First-principles data

[r2SCAN] RbGeSbBr6 (space group P312), +2% uniaxial strain along [0001]: lowest ω_opt(Γ) (< 0 if imaginary) = -61.79 cm-1, ε_∞ (isotropic average) = 3.757, directionally averaged long-wavelength refractive index = 1.938, birefringence (n_e − n_o) = -0.307
[vdW-DF2] cubic Rh3Ga (space group Pm-3m): lowest ω_opt(Γ) (< 0 if imaginary) = 109.9 cm-1
[PBEsol] NbTiN2 (space group Pmc21): lowest ω_opt(Γ) (< 0 if imaginary) = 201.7 cm-1, electron-phonon coupling parameter = 0.430, electronic mean free path at room temperature = 3.745 nm
[rVV10] trigonal HfSn4S6Se4 (space group P3m1), +0.75% biaxial strain in the (0001) plane: lowest ω_opt(Γ) (< 0 if imaginary) = 13.62 cm-1
[r2SCAN] orthorhombic Ge2Sn4SiC (space group Amm2), -0.8% uniaxial strain along [100]: lowest ω_opt(Γ) (< 0 if imaginary) = 47.42 cm-1
[PET-MAD-S 1.6+D3(BJ) (machine-learned potential)] tetragonal InBN2 (space group P-4m2): lowest ω_opt(Γ) (< 0 if imaginary) = 244.0 cm-1
[r2SCAN] tetragonal IrRhPt10 (space group I4/mmm), +3% biaxial strain in the (001) plane: lowest ω_opt(Γ) (< 0 if imaginary) = 55.51 cm-1
[PBEsol] orthorhombic Mg4Sc4ZnCu (space group Cmmm): lowest ω_opt(Γ) (< 0 if imaginary) = 43.24 cm-1
[rev-vdW-DF2] rhombohedral SnPb3O6 (space group R3): lowest ω_opt(Γ) (< 0 if imaginary) = 80.09 cm-1
[r2SCAN] hexagonal LaTeF (space group P-6m2): lowest ω_opt(Γ) (< 0 if imaginary) = 113.8 cm-1, direction-averaged lattice contribution to the thermal conductivity at room temperature = 6.092 W/m-K, κ_ph(300 K) perpendicular to the c axis = 5.616 W/m-K, c-axis component of the lattice thermal conductivity tensor at room temperature = 7.042 W/m-K, orientation-averaged phonon thermal conductivity at room temperature for isotopically pure material = 6.269 W/m-K
[PET-MAD-S 1.6 (machine-learned potential)] tetragonal Ti2VAg (space group P4_2/mmc): lowest ω_opt(Γ) (< 0 if imaginary) = 96.56 cm-1
[r2SCAN] orthorhombic Cu2CdSnS2Se2 (space group Fmm2): lowest ω_opt(Γ) (< 0 if imaginary) = 52.35 cm-1
[PET-OMAD-S (machine-learned potential)] tetragonal CaZn2GaAl (space group I-4m2): lowest ω_opt(Γ) (< 0 if imaginary) = 107.6 cm-1
[r2SCAN] hexagonal CaHSCl (space group P6_3mc): lowest ω_opt(Γ) (< 0 if imaginary) = 19.41 cm-1, ε_∞ (isotropic average) = 2.807, directionally averaged long-wavelength refractive index = 1.675, birefringence (n_e − n_o) = -0.091
[MACE-MPA-0 (machine-learned potential)] orthorhombic ScInCdSe3 (space group Cmcm): lowest ω_opt(Γ) (< 0 if imaginary) = -33.82 cm-1
[PBEsol] cubic In4SbN3 (space group Pm-3m): lowest ω_opt(Γ) (< 0 if imaginary) = -164.3 cm-1
[PBEsol] 3C-SiC (space group F-43m), +1.5% shear strain between [110] and [001]: lowest ω_opt(Γ) (< 0 if imaginary) = 778.1 cm-1, ε_∞ (isotropic average) = 7.073, directionally averaged long-wavelength refractive index = 2.659 [experiment: unstrained SiC (3C, F-43m): electronic permittivity 6.52 (300 K), refractive index 2.7 (300 K)]
[LDA] orthorhombic ZrGe (space group Cmcm), +1.5% biaxial strain in the (001) plane: lowest ω_opt(Γ) (< 0 if imaginary) = 94.13 cm-1
[Stillinger-Weber (force field)] orthorhombic Hg4ZnSe2Te3 (space group Imm2), +4.5% shear strain between [001] and [010]: lowest ω_opt(Γ) (< 0 if imaginary) = 32.76 cm-1
[SG4] trigonal Al3B3As4Sb2 (space group P3m1), +0.75% biaxial strain in the (0001) plane: lowest ω_opt(Γ) (< 0 if imaginary) = 35.72 cm-1
[PET-MAD-S 1.6+D3(BJ) (machine-learned potential)] ScInN2 (space group R3m), -1.5% biaxial strain in the (0001) plane, other dimensions held: lowest ω_opt(Γ) (< 0 if imaginary) = 98.81 cm-1
[r2SCAN+D3(BJ)] tetragonal LiZn2ScO4 (space group I-42m): lowest ω_opt(Γ) (< 0 if imaginary) = 152.1 cm-1, ε_∞ (isotropic average) = 3.674, directionally averaged long-wavelength refractive index = 1.917, birefringence (n_e − n_o) = 0.031
[EAM (force field)] β-TiCu3, -1% uniaxial strain along [100]: lowest ω_opt(Γ) (< 0 if imaginary) = 76.76 cm-1
[SevenNet-l3i5 (machine-learned potential)] monoclinic IrN2 (space group P2_1/c), -1.2% uniaxial strain along [010]: lowest ω_opt(Γ) (< 0 if imaginary) = 115.4 cm-1